Calculated properties

* ZnAl2SnP4 in I-4: SCAN total magnetic moment per formula unit 0.00 μB
* tetragonal Cr1 Gd2 O6 in I-42m: DFT (r2SCAN) magnetic moment 0.00 μB/formula unit
* Ho4In2O9 in Cmc21: hybrid DFT (HSE06) (remark: 4f moments left out) magnetic moment 0.00 μB per formula unit
* BaMnFeP2 in I-4m2: r2SCAN+rVV10 (remark: doubtful: the cells may be in different spin or electronic states, so their differences needn't come from the stated change) net moment 5.22 μB per formula unit
* orthorhombic Ge1 Na2 O3 in Cmc2_1: r2SCANh total spin moment 0.00 μB/formula unit
* monoclinic Mg1 Ni2 O3 in C2/m: DD-r2SCANH total spin moment per formula unit 0.00 μB
* trigonal Al3 Co2 Ni1 in P3m1: PBEsol+SOC (remark: another spin order may be lower) magnetic moment per formula unit 2.33 μB
* hexagonal Cd1 Na1 P1 in P6_3/mmc: hybrid DFT (HSE06) net moment per formula unit 0.00 μB
* Na2InGaS4 in I-4: r2SCAN+rVV10 net magnetic moment 0.00 μB per formula unit
* monoclinic Co3 Ir2 Ni2 in C2/m: DFT (r2SCAN) total magnetic moment 8.41 μB/formula unit
* AgReO4 in I41/a: DFT (r2SCAN) net magnetic moment 0.00 μB/formula unit
* rhombohedral Co1 Fe3 Nb2 in R-3m: r2SCAN-L total spin moment 3.98 μB/formula unit
* trigonal Co3 Fe1 Ni8 in P-31m: HSEsol net moment per formula unit 14.99 μB
* tetragonal Cr1 Pt6 V1 in P4/mmm: DFT (r2SCAN) net moment 4.26 μB per formula unit
* trigonal Hf1 Na1 Se2 in P-3m1: DFT (r2SCAN) magnetic moment 0.00 μB/formula unit
* orthorhombic Hf2 N5 Y1 Zr1 in Cmcm: DFT (r2SCAN) magnetic moment 0.00 μB/formula unit
* trigonal Gd1 Li1 Mg1 N2 in P3m1: DFT (r2SCAN) (remark: the magnetic order is undecided) net moment 7.0 μB/formula unit
* Mg3Ag7Hg2 in C2/m: DFT (r2SCAN) net magnetic moment 0.00 μB per formula unit
* monoclinic O6 Sr3 Te1 in P2_1/c: DFT (r2SCAN) magnetic moment 0.00 μB per formula unit
* tetragonal B6 Ba2 Be1 O12 in I-42m: DFT (r2SCAN) magnetic moment per formula unit 0.00 μB
* CaLu2Co3Ga8 in Immm: DFT (PBE) magnetic moment per formula unit 0.04 μB
* tetragonal Li1 Lu2 Na1 O4 in I-4m2: hybrid DFT (HSE06) net magnetic moment 0.00 μB/formula unit
* K2Pd3Se4 in Fddd: r2SCAN+rVV10 net moment 0.00 μB per formula unit
* orthorhombic Ag2 O6 Sb1 Ta1 in Fmmm: r2SCAN+rVV10 total magnetic moment per formula unit 0.00 μB
* orthorhombic As1 Mn1 O1 Si1 in Pmma: DFT (PBEsol) (remark: not the ground state) magnetic moment per formula unit 2.93 μB
* orthorhombic Mg1 O8 Sb2 Ti1 in Cmmm: DFT (r2SCAN) total magnetic moment 0.00 μB per formula unit
* orthorhombic Ga4 Na1 Pt2 in Pnma: DFT (r2SCAN) net magnetic moment 0.00 μB per formula unit
* tetragonal Ac1 K1 O2 in I4_1/amd: DFT (r2SCAN) net moment 0.00 μB/formula unit
* orthorhombic Au2 Pt2 Sc5 in Cmce: DFT (r2SCAN) net moment per formula unit 0.77 μB
* RbFe2SeS2 in Cmcm: DFT (r2SCAN) magnetic moment 0.00 μB per formula unit
* Fe5BGe2 in I4/mcm: DFT (r2SCAN) magnetic moment per formula unit 11.17 μB
* monoclinic Nd1 P3 Se1 Th1 in P2_1/m: DFT (r2SCAN) (remark: 4f moments left out) magnetic moment per formula unit 0.00 μB